Calculated properties

r²SCAN+rVV10 predicts that C10H18N4O6 [P-1] has a per-atom electron population of the occupied C(2p) states of 2.4, a mean energy of the filled carbon 2p states measured from the valence band edge of -5.47 eV, a per-atom electron population of the occupied H(1s) states of 0.6, a mean energy of the filled hydrogen 1s states measured from the valence band edge of -6.01 eV, a per-atom electron population of the occupied O(2p) states of 4.7 and a mean energy of the filled oxygen 2p states measured from the valence band edge of -3.80 eV.
DFT-HSE06 gives PtBa2Se [P63/mmc, hexagonal] a calculated band gap of 1.45 eV.
DFT-r2SCAN predicts that Zn4Mg4Ca3 [Immm, orthorhombic] has a spectral width of the hyperbolic regime of 0.00 eV and a mean imaginary dielectric constant ε₂ due to interband transitions at wavelengths of 800 to 2500 nm of 36.
r²SCAN+U gives NiGeF6 [P-31c, trigonal] (at a temperature of 300 K) an upper cut-off frequency enclosing 50% of the integrated spectral thermal conductivity κ(ω) for 100 nm grains of 83 cm-1 and an upper cut-off frequency enclosing 90% of the integrated spectral thermal conductivity κ(ω) for 100 nm grains of 201 cm-1.
HSE06+BSE predicts that alpha-Mg2C3 (external pressure of 3 GPa) has a binding energy E_b of the lowest-energy direct exciton of 0.674 eV, a threshold energy for strong absorption (10 per micrometer) of 2.918 eV, a reflectance at 589 nm of 19.50 % and an optical constant n at 589 nm of 2.582.
Measurements on ScGdO3 (perovskite, Pnma) find a density of 6.638 g/cm³ (from unit-cell volume). DFT-r2SCAN predicts that ScGdO3 [P63/mmc, hexagonal] has an energy above the ground-state hull of 42 meV/atom, a cohesive energy E_c of 7.07 eV/atom and a crystal density of 5.98 g/cm^3.
DFT-r2SCAN gives CuNi2Ba2 [Immm, orthorhombic] a resistivity × MFP, worst axis of 57.3 ×10⁻¹⁶ Ω m².
r²SCAN+rVV10 predicts that SnPu2Cl8 [C2/m, monoclinic] has an energy above the ground-state hull of 62 meV/atom, a cohesive energy E_c of 4.04 eV/atom, a crystal density of 5.08 g/cm^3 and a heat of formation with spin-orbit effects included of -2.079 eV/atom.
r²SCAN+rVV10 predicts that P-4m2 AlGaAs2(001) [zincblende (100)] on P4/nmm BiOBr(001) has a W_sep of 0.36 J m-2 and a minimum interfacial distance of 3.13 Å.
DFT-r2SCAN predicts that Ga2YGe2 [P-3m1, trigonal] has a principal EFG component V_zz at the Y site of -0.71 ×10²¹ V/m², a η_Q(Y) of 0.00, a principal EFG component V_zz at the Ga site of -0.97 ×10²¹ V/m², a η_Q(Ga) of 0.00, a magnitude of the Ga quadrupole coupling constant of 4.00 MHz and a Ga NQR frequency ν_NQR (highest line) of 2.00 MHz.
r²SCAN+rVV10 gives CuCeTlSe3 [Cmcm, orthorhombic] a per-atom electron population of the occupied Tl(6s) states of 1.9, a mean energy of the filled thallium 6s states measured from the valence band edge of -4.40 eV, a per-atom electron population of the occupied Tl(6p) states of 0.9, a per-atom electron population of the occupied Ce(5d) states of 2.2, a per-atom electron population of the occupied Ce(4f) states of 1.1 and a mean energy of the filled cerium 4f states measured from the valence band edge of -0.87 eV.
DFT-r2SCAN predicts that Sn5RhBa [P4/mmm, tetragonal] has a per-atom electron population of the occupied Sn(5p) states of 2.6 and a barycentre of the filled part of the Sn 5p band referenced to the Fermi energy of -2.95 eV.